Computed values

We ran r2SCAN on zirconium tin carbide MAX phase and found that its nearest neighbours (Zr–C) is 2.31 Å and its nearest neighbours (Zr–Sn) is 3.10 Å.
We ran r²SCAN+rVV10 on C6H4Au2Cl6N2S2 (C2/c) and found that its calculated least direct gap with spin-orbit coupling is 1.70 eV.
When Sn2GePb5 (Cmm2) (+3% biaxial strain in (001), no Poisson relaxation) is calculated with r2SCAN, the lowest optical phonon at the zone centre (negative if imaginary) is 15.37 cm⁻¹.
We ran r²SCAN+rVV10 with HSE06 band edges on a hydrogen interstitial defect in HgCd3Cl8 (R-3m) (remark: further charges may be stable) and found that its transition level above valence band (+1/-1) is 2.69 eV and its transition level below conduction band (+1/-1) is 1.08 eV.
We ran r2SCAN on a BaLaCuO3(010) slab (Cmcm) (outermost layer Ba, subsurface CuO2, from the bulk band edges) and found that its surface electron affinity is -0.03 eV.
When the cubic MgS(100)/spinel MgSc2S4(100) heterojunction, coincidence cell 3 is calculated with r²SCAN+rVV10 with HSE06 band edges, the valence offset (film less substrate) is 0.873 eV and the conduction offset (film less substrate) is 2.10 eV.
We ran r²SCAN+rVV10 on C14H24CuN2O10S4 (P-1) and found that its energy above hull is 219 meV/atom, its cohesive energy is 4.40 eV/atom and its density is 1.79 g/cm³.
When Y4RhAl (F-43m) is calculated with r2SCAN, the interband ε2 (3 eV) is 12 and the interband ε2 (5 eV) is 7.2.